DFT results

Task: estimate the DFT-HSE06 result for MgRbCsI4 (Cmmm, #65).
Answer: conventional cell volume (Z = 4) 1283 Å³ and volume per atom 45.82 Å³

Q: What does DFT-PBEsol give for HfPbO4 (Cmmm)?
A: The conventional cell volume (Z = 2) is 158.7 Å³.

Task: estimate the DFT-PBEsol result for Hf2InN3 (Immm).
Answer: conventional cell volume 142.4 Å³ and number of formula units Z 2

Task: estimate the DFT-r2SCAN result for Al3BAs4 (P-43m, #215).
Answer: conventional cell volume (8 atoms) 163.8 Å³